Computed values

## chalcopyrite CdSiAs2 in I-42d, temperature: 600
Boltzmann equation in r2SCAN+rVV10 results
average lattice thermal conductivity at 600 K from the Boltzmann transport equation with r2SCAN: 3.25 W/(m·K)
r2SCAN BTE phonon thermal conductivity κph in the direction of poorest heat conduction at 600 K: 2.98 W/(m·K)
lattice thermal conductivity anisotropy ratio κ_max/κ_min at 600 K (BTE, r2SCAN): 1.14
mean relative phonon linewidth at 600 K (BTE, r2SCAN): 2.36 %